Q: What does hybrid DFT (HSE06) give for BaBeBr4 in Pnna?
A: The calculated band gap Eg is 5.78 eV.

Q: What does hybrid DFT (HSE06) give for Ba3Bi2Mg2Sb2 in C2/m?
A: The calculated band gap Eg is 0.00 eV.